First-principles data

## TiV2C2 (Immm, orthorhombic), (011) slab, V-terminated, with C beneath
r²SCAN results
E_vac − E_F: 3.44 eV